Computed values

r²SCAN+rVV10 run on Ag2MgSiTe4 [I-42m] finished: constant-volume specific heat (Cv, 298 K) = 0.243 J/(g K)
r²SCAN+rVV10 run on trigonal SrAg₂Se₂ [P3̄m1] finished: constant-volume specific heat (Cv, 298 K) = 0.264 J/(g K)
r2SCAN run on weberite-type Dy₃TaO₇ [C222₁] finished: constant-volume specific heat (Cv, 298 K) = 0.278 J/(g K)
r2SCAN run on SrSbF7 [P-1] finished: constant-volume specific heat (Cv, 298 K) = 0.544 J/(g K)